r2SCAN run on ZnCu₂SiTeS₃(001) slab [Cm, monoclinic] finished: surface energy γ = 0.4 J/m²
HSE06+SOC run on Te₃Se₄ [C2/m, monoclinic], valence-band holes finished: S at carrier concentration 1e+18 cm⁻³ and T = 900 K = 7 uV/K, S at carrier concentration 1e+19 cm⁻³ and T = 900 K = 7 uV/K, S at carrier concentration 1e+20 cm⁻³ and T = 900 K = 6 uV/K, S at carrier concentration 1e+21 cm⁻³ and T = 900 K = 1 uV/K
PBEsol run on Mo₃Nb₂Hf [Cmmm, orthorhombic] finished: lowest zone-center optical phonon frequency (negative if imaginary) = 114.5 cm⁻¹
r2SCAN run on RhCuZn2 [I4/mmm] finished: interband ε_2 at 3 eV = 8.9, interband ε_2 at 5 eV = 9.8
r2SCAN+SOC run on ErTlS₂ [R3̄m, rhombohedral] finished: S_a (undoped, 900 K) = 129 uV/K, intrinsic Seebeck coefficient along the c axis at 900 K = 515 uV/K
MGGAC run on Zn₄AgLi₃Pd₄Ba₄ [R3m, rhombohedral] finished: electronic DOS in a window of about ±0.4 eV centered on the Fermi energy = 0.530 states/eV per atom
r2SCAN run on In₆IrMg₂Sc₂ [P4/mmm, tetragonal] finished: plasma frequency = 4.07 eV, Fermi velocity v_F (rms) = 6.47 ×10⁵ m/s, λ × ρ_0 = 19.7 ×10⁻¹⁶ Ω m², minimum plasma energy ħω_p = 2.80 eV, maximum plasma frequency = 4.58 eV, ρλ product along the best axis = 15.5 ×10⁻¹⁶ Ω m²
HSE06 run on InHfY₂N [P4/mmm, tetragonal] (remark: doubtful: it includes the strain energy of another functional's geometry) finished: ΔE_f = -1.0 eV atom⁻¹
r2SCAN run on AlNi₁₄W [P4/mmm, tetragonal] finished: smallest nickel–nickel separation d_min = 2.46 Å, Ni–Al nearest-neighbor distance = 2.49 Å, W–Ni nearest-neighbor distance = 2.49 Å
OFR2 run on B3 beryllium sulphide, biaxially strained by -1% in the (110) plane finished: cell volume per atom = 14 Å³ per atom
r2SCAN run on ZnNi₂P [Pnma, orthorhombic] finished: interband ε_2 at 0.5 eV = 63, interband ε_2 at 0.75 eV = 41, interband ε_2 at 1 eV = 30, interband ε_2 at 1.25 eV = 24, interband ε_2 at 1.5 eV = 19, interband ε_2 at 2 eV = 17
HSE06+BSE run on orthorhombic perovskite bismuth indate [Pna2₁, orthorhombic], biaxially strained by +2.25% in the (100) plane finished: lowest direct exciton binding energy = 0.463 eV, optical gap (lowest bright exciton) = 3.821 eV, energy at which optical absorption first reaches 10 per micrometre = 3.716 eV, reflectivity at 589 nm = 19.95 %, index of refraction n for 589 nm light = 2.615
r2SCAN+rVV10 shifted to the HSE06 gap run on Ra₂AsCl [R3̄m, rhombohedral] finished: n(E ⊥ c) at 589 nm = 2.85, real part of the refractive index for E ∥ c at 589 nm = 2.70
r2SCAN run on BaRbBO₃ [C2/m, monoclinic] finished: lowest zone-center optical phonon frequency (negative if imaginary) = -67.89 cm⁻¹, average high-frequency dielectric constant = 3.012, static refractive index n(0) averaged over directions = 1.736
r2SCAN run on Rh₆NbSc [Fm3̄m, cubic] finished: Bader partial charge averaged over Sc sites = 1.61 e, Bader partial charge averaged over Nb sites = 1.45 e, Bader partial charge averaged over Rh sites = -0.51 e
r2SCAN+rVV10 run on U₂AcK₃Te₆ [C2/m, monoclinic] finished: saturation magnetisation μ_0M_s = 0.15 T